PBEsol+D3 run on B1 silver(I) bromide finished: unit cell volume = 177.5 Å³, number of atoms in the cell = 8
HSE06 hybrid DFT run on bismuth copper oxyselenide [P4/nmm, #129] finished: volume of the unit cell (8 atoms) = 138.2 Å³